Formula	Space group	Functional	Result
Be2SrN2	#140	r2SCAN	unit-cell volume (Z = 4) 237.0 Å³; volume per atom 11.85 Å³
Cu7LuO12	#204	r2SCAN+U	unit-cell volume (Z = 2) 378.0 Å³; volume per atom 9.450 Å³
Ti3ZrBi2P2	P-6m2	MACE-MPA-0 (machine-learned potential)	cell volume V 313.3 Å³; number of formula units Z 2
AlCuCa	#187	mBEEF	volume of the unit cell 65.32 Å³; number of formula units Z 1; volume per atom 21.77 Å³
stibnite Sb2S3	#62	r2SCAN+rVV10	cell volume (Z = 4) 494.2 Å³
USrBa2O6	#225	HSE06	volume of the conventional unit cell (40 atoms) 702.4 Å³; volume per atom 17.56 Å³
Ni	-	PBEsol	cell volume 41.50 Å³; number of atoms in the cell 4
HgCd2S2Te	#156	Stillinger-Weber (force field)	unit cell volume (6 atoms) 165.7 Å³; volume per atom 27.61 Å³